DFT results

r2SCAN+rVV10 run on fluorite-type NiSi2(111)/fluorite CaF2(111), lattice match 3 finished: shortest nearest-neighbor distance across the interface = 1.82 Å, interface dipole Δ = 1.74 eV
r2SCAN+rVV10 run on orthorhombic Mo2C(010)/rhombohedral GaF3(01-12) finished: shortest nearest-neighbor distance across the interface = 2.07 Å, interface dipole Δ = -3.22 eV
r2SCAN+rVV10 run on fcc Ag(100)/PuBr3-type DyCl3(010) finished: shortest nearest-neighbor distance across the interface = 2.84 Å, interface dipole Δ = 0.46 eV
r2SCAN+rVV10 run on L10 NbIr(110)/cubic FeSi(100) finished: shortest nearest-neighbor distance across the interface = 2.27 Å, interface dipole Δ = 0.03 eV
r2SCAN+rVV10 run on SiO2(100) [P41212]/cubic Sc2O3(110) finished: shortest nearest-neighbor distance across the interface = 1.63 Å
r2SCAN+rVV10 run on P63/mmc Hf(10-11) on P63/mmc InGaO3(10-10) finished: shortest nearest-neighbor distance across the interface = 1.90 Å, interface dipole Δ = -0.37 eV
r2SCAN+rVV10 run on Ia-3 In2O3(100) on P63mc CdSe(11-20) finished: shortest nearest-neighbor distance across the interface = 2.14 Å
r2SCAN+rVV10 run on β-WP2(010)/cubic MgSe2(100) finished: shortest nearest-neighbor distance across the interface = 2.34 Å, interface dipole Δ = 0.01 eV
r2SCAN+rVV10 run on P-6m2 WC(10-10) on Pm-3m PbTiO3(100) finished: shortest nearest-neighbor distance across the interface = 2.14 Å, interface dipole Δ = 0.321 eV
r2SCAN+rVV10 run on tetragonal FePt(001)/tetragonal SrWO4(001) finished: shortest nearest-neighbor distance across the interface = 1.97 Å, interface dipole Δ = 0.936 eV
r2SCAN+rVV10 run on tetragonal Y2BiO2(001)/monoclinic SrNb2O6(010) finished: shortest nearest-neighbor distance across the interface = 2.35 Å, interface dipole Δ = 0.76 eV
r2SCAN+rVV10 run on Cmcm TiSi2(010) on Pm-3m Ca3BiN(100) finished: shortest nearest-neighbor distance across the interface = 1.84 Å, interface dipole Δ = 2.20 eV